DFT results

formula, symmetry, case, theory, remark, result
SrCaY2Au4Zn4, "C2/m, #12", -1.2% equibiaxial strain in (001), r²SCAN, -, lowest zone-center optical phonon frequency (negative if imaginary) 45.82 1/cm
YF3, "P63/m, #176", Ti substituting for Y, r2SCAN with HSE06 band edges, further charges may be stable, ZPL energy for electron capture by the +1 charge state 5.61 eV; reorganisation energy λ for electron capture by a centre of charge +1 1.93 eV; mean phonon energy ħω for electron capture at q = +1 51 meV; lower bound to the Huang-Rhys S factor for electron capture at a centre in charge state +1 37.6; classical barrier for nonradiative electron capture in the +1 charge state 1.75 eV; peak emission energy Eem for electron capture at charge +1 (if radiative) 3.68 eV
PbCeAg2Cl8, "P2/m, #10", -, r2SCAN+rVV10 shifted to the HSE06 gap, -, "n (λ = 589 nm, E at 45° to a) 1.54; refractive index at 589 nm for light polarized along b 2.13; 589 nm refractive index for polarization 43° off the c-axis 2.86"
Ti4ZnBi2, "I4/mcm, #140", (411) surface, r²SCAN, -, surface formation energy 1.19 J m-2
SnMoSe4, "Cm, #8", -, optPBE-vdW, -, formation enthalpy -0.26 eV/atom
C12H8Ag3N3O7, "P-1, #2", -, r2SCAN+rVV10, -, hole effective mass mh* at 15° from the b* axis 7.3 m0; hole mass along an axis tilted 20° from [101] 19 m0; hole mass along an axis tilted 3° from [10−1] 25 m0
NiAs-type MgSe, P63/mmc, -, r²SCAN, -, first moment of the normalized magnesium partial phonon density of states 209 1/cm; first moment of the normalized selenium partial phonon density of states 139 1/cm
Ce2O2Se, "P-3m1, #164", -, r²SCAN, -, calculated Eg 0.00 eV
Rb2CuAuF6, "I4/mmm, #139", -, r²SCAN, -, net magnetization 0.00 μ_B/atom
delafossite LaCuO2, -, -, GGA-PBEsol, -, self-trapping energy of the electron polaron obtained by solving the polaron equations 0.17 eV; electron polaron level depth from the polaron equations 0.97 eV; rms radius of the self-trapped electron 3.0 angstrom; max. atomic displacement (electron polaron) 0.390 angstrom
ZnIn2GeO6, R3, -, r²SCAN, -, "maximum TSM electromechanical coupling k² 7.8 %; maximum e31,f 0.92 C/m2; energy harvesting figure of merit in the optimum orientation 6.5 GPa"
CaHgO2, "R-3m, #166", Na substituting for Ca, the study of a defect in DD-RSH-CAM (with r2SCAN's lattice and size correction), -, DD-RSH-CAM donor transition level below the conduction band minimum 4.01 eV; acceptor charge transition level (CTL) of the defect above EV in DD-RSH-CAM 1.92 eV; DD-RSH-CAM depth of the defect's deepest level from the nearer band edge 1.92 eV
YHfF7, "P21, #4", -, r²SCAN, -, spontaneous polarization Ps 0.0 μC cm⁻²; switching energy barrier ΔE (upper limit) 0.3 meV atom⁻¹; upper limit on the depth of the polar energy well 0.3 meV atom⁻¹; energy of the nonpolar reference structure relative to the polar phase 0.3 meV atom⁻¹
Ba3FeSn2O9, "P-3m1, #164", -, r²SCAN, -, mean combined spin moment of each Fe atom and the polarization it induces 3.98 μB
Y2Pd6Si, "Fm-3m, #225", -, r²SCAN, -, zz component of the Y electric-field-gradient tensor in its principal axis system 0.00 ×10²¹ V/m²; zz component of the Pd electric-field-gradient tensor in its principal axis system -5.45 ×10²¹ V/m²; EFG asymmetry parameter η at the Pd site 0.00; magnitude of CQ(Pd) 87.0 MHz; highest-frequency Pd NQR line 26.1 MHz; zz component of the Si electric-field-gradient tensor in its principal axis system 0.00 ×10²¹ V/m²
CrPt4, "P-1, #2", -1.2% equibiaxial strain in (100), MACE-MPA-0 (machine-learned potential), -, "E(ε) − E(0) 4.232 meV atom⁻¹; average in-plane normal stress (+ tensile, − compressive) -3.811 GPa"
AlMoF6, "R32, #155", -, r2SCAN+U+rVV10, -, net magnetization 0.00 μ_B/atom
BaIn2Te4, P4/nbm, -, HSE, -, calculated Eg^dir 1.631 eV
BaSbSe3, "P21/c, #14", -, r2SCAN+rVV10, -, mean atomic volume 30.3 Å³/atom
Ca2ZnWO6, I4/m, -, r²SCAN, -, lowest zone-center optical phonon frequency (negative if imaginary) -139.2 1/cm; average electronic part of the relative permittivity 4.494; long-wavelength refractive index n∞ averaged over polarisation directions 2.120
MgNiO2, "P4/mmm, #123", -, r2SCAN+U, -, phonon cut-off frequency ν_max 642 1/cm; maximum longitudinal phonon frequency at the Gamma point 642 1/cm; average phonon frequency 365 1/cm; Debye temperature from the mean lattice vibrational frequency 700 K; max. phononic bandgap width 0 1/cm; energy of zero-point lattice vibrations 67.8 meV atom⁻¹
Li2SnF6, "P-31m, #162", -, HSE, doubtful: it includes the strain energy of another functional's geometry, formation enthalpy -2.86 eV/atom
Ac4ThP5, "I4/m, #87", -, r2SCAN+rVV10, -, σ_abs/V for a small spherical nanoparticle in water at λ = 400–700 nm 10 μm²/μm³; σ_abs/V for a small spherical nanoparticle in water at λ = 700–1350 nm 3.5 μm²/μm³
Ca2Al2Hf2O9, "Pbcn, #60", Li substituting for Ca, DD-RSH-CAM, further charges may be stable, (0/-) thermodynamic transition level above the valence band edge 2.37 eV; (0/-) thermodynamic transition level below the conduction band edge 6.13 eV